Simulation summary

BiInS3 (#160)
functional: rVV10
lowest optical phonon at the zone centre (negative if imaginary): 42.53 cm⁻¹

ordered Sn0.25Ge0.125Si0.625 (#156), -0.8% biaxial strain in the (0001) plane
functional: PBEsol
lowest optical phonon at the zone centre (negative if imaginary): 44.31 cm⁻¹

CdSn3O4 (#38), -1% biaxial strain in the (001) plane
functional: r²SCAN+D3(BJ)
lowest optical phonon at the zone centre (negative if imaginary): 74.20 cm⁻¹

Zr2VAl3 (#166)
functional: HSE06
lowest optical phonon at the zone centre (negative if imaginary): 137.8 cm⁻¹

D022 VAl3 (I4/mmm), +2.25% shear strain between [100] and [001]
functional: PBEsol
lowest optical phonon at the zone centre (negative if imaginary): 220.3 cm⁻¹

AuSn2 (#58)
functional: PET-OMat-S (machine-learned potential)
lowest optical phonon at the zone centre (negative if imaginary): 35.54 cm⁻¹

Cd4SSe2Te (#160), -2% biaxial strain in the (10-10) plane
functional: MACE-MPA-0 (machine-learned potential)
lowest optical phonon at the zone centre (negative if imaginary): 23.75 cm⁻¹

In3GaPSb3 (#6), +4.5% shear strain between [001] and [010]
functional: r2SCAN
lowest optical phonon at the zone centre (negative if imaginary): 31.10 cm⁻¹

epsilon-triiron nitride
functional: PET-OMat-S (machine-learned potential)
lowest optical phonon at the zone centre (negative if imaginary): 133.9 cm⁻¹

Sn2TiO4 (#164)
functional: PBEsol
lowest optical phonon at the zone centre (negative if imaginary): -179.5 cm⁻¹
mean electronic relative permittivity: 6.384
long-wavelength refractive index (mean over directions): 2.527
birefringence (extraordinary less ordinary index): 0.171

BaRh2Si (#166)
functional: HSE06
lowest optical phonon at the zone centre (negative if imaginary): 54.92 cm⁻¹

MgLa2TlN (#123)
functional: SevenNet-l3i5 (machine-learned potential)
lowest optical phonon at the zone centre (negative if imaginary): 36.65 cm⁻¹

Ti3PtN (#221)
functional: HSE06
lowest optical phonon at the zone centre (negative if imaginary): 121.5 cm⁻¹

PdIn (Pm-3m), +2.25% uniaxial strain along [111]
functional: HSE06
lowest optical phonon at the zone centre (negative if imaginary): 119.4 cm⁻¹

TiTaCo2Ge2 (#99), on the lattice of TiTaV2Ge2
functional: PBEsol
lowest optical phonon at the zone centre (negative if imaginary): 75.54 cm⁻¹

ScCu4Ga (#216)
functional: HSE06
lowest optical phonon at the zone centre (negative if imaginary): 82.81 cm⁻¹

hcp iron (#194), +1.5% shear strain between [0001] and [1-100]
functional: HSE06
lowest optical phonon at the zone centre (negative if imaginary): 253.3 cm⁻¹

LaAlPAs (#8)
functional: PBEsol
lowest optical phonon at the zone centre (negative if imaginary): 66.17 cm⁻¹

KSc2NbO6 (#12)
functional: SevenNet-0 (machine-learned potential)
lowest optical phonon at the zone centre (negative if imaginary): -93.10 cm⁻¹

BiGaSe3 (#160)
functional: r²SCAN+D3(BJ)
lowest optical phonon at the zone centre (negative if imaginary): 21.94 cm⁻¹

ZrTi3O2S2 (#156)
functional: PBEsol
lowest optical phonon at the zone centre (negative if imaginary): 113.7 cm⁻¹

Sc2Zr2CoNiZn2 (#107), at 4 GPa
functional: PET-OMat-S (machine-learned potential)
lowest optical phonon at the zone centre (negative if imaginary): 87.37 cm⁻¹

Ti6O (#162), +2% uniaxial strain along [11-20]
functional: CHGNet 0.3.0 (machine-learned potential)
lowest optical phonon at the zone centre (negative if imaginary): -102.4 cm⁻¹

cubic spinel germanium nitride, +2% uniaxial strain along [001], other dimensions held
functional: HSE06
lowest optical phonon at the zone centre (negative if imaginary): 148.8 cm⁻¹